{"compound": "Nb6RhAu", "space_group": "Pm-3", "method": "HSE03", "volume of the unit cell [Å³]": 137.7, "number of formula units Z": 1}
{"compound": "CaGaAlSe₄", "space_group": "Cmcm, orthorhombic", "method": "PET-OMat-S (machine-learned potential)", "cell volume V [Å³]": 759.7, "number of atoms in the cell": 28}
{"compound": "Nb3Al2", "space_group": "P4/mbm", "method": "r2SCAN", "cell volume (Z = 2) [Å³]": 171.1, "volume per atom [Å³]": 17.11}
{"compound": "DyCu3Ga2", "space_group": "P6/mmm", "method": "MACE-MPA-0 (machine-learned potential)", "conventional cell volume [Å³]": 96.92, "number of formula units Z": 1}
{"compound": "CsIn₂GaSb₂Te₂", "space_group": "I4̄m2, tetragonal", "method": "r2SCAN+rVV10", "unit-cell volume [Å³]": 569.3, "number of formula units Z": 2, "volume per atom [Å³]": 35.58}
{"compound": "Ti₂V₂NiZn", "space_group": "I4̄m2, tetragonal", "method": "HSEsol", "cell volume (Z = 4) [Å³]": 327.4, "volume per atom [Å³]": 13.64}
{"compound": "Zr₃Ag₂PdAl₃", "space_group": "P6̄2m, hexagonal", "method": "HSE06", "volume of the conventional unit cell [Å³]": 164.7, "number of atoms in the cell": 9}
{"compound": "KLi2SbSe3S", "space_group": "Cm", "method": "r2SCAN", "cell volume [Å³]": 426.9, "number of formula units Z": 2}
{"compound": "TiNiAl4", "space_group": "F222", "method": "MACE-MPA-0 (machine-learned potential)", "cell volume V (Z = 4) [Å³]": 359.0}
{"compound": "bismuth oxyselenide", "space_group": "I4/mmm, tetragonal", "method": "r2SCAN+rVV10", "unit cell volume (Z = 2) [Å³]": 183.4, "volume per atom [Å³]": 18.34}
{"compound": "tantalum tetratelluride", "space_group": "P4/mcc, tetragonal", "method": "r2SCAN+rVV10", "unit-cell volume (Z = 2) [Å³]": 294.3}
{"compound": "AlB₅N₄P₂", "space_group": "P3m1, trigonal", "method": "GFN1-xTB (tight binding)", "volume of the unit cell (Z = 1) [Å³]": 127.9, "volume per atom [Å³]": 10.66}
{"compound": "K4HgPu3O12", "space_group": "Im-3m", "method": "r2SCAN", "cell volume (40 atoms) [Å³]": 616.8}
{"compound": "Hf₂N₂O", "space_group": "C2/c, monoclinic", "method": "PBEsol", "volume of the unit cell [Å³]": 244.6, "number of formula units Z": 4}
{"compound": "Sr₂AuGa", "space_group": "Amm2, orthorhombic", "method": "MACE-MPA-0 (machine-learned potential)", "remark": "doubtful: it relaxed to a cell whose proportions differ from the given one's by over 8%", "unit cell volume (Z = 2) [Å³]": 245.9}
{"compound": "cooperite (platinum monosulfide)", "method": "SCAN", "volume of the conventional unit cell [Å³]": 72.66, "number of atoms in the cell": 4}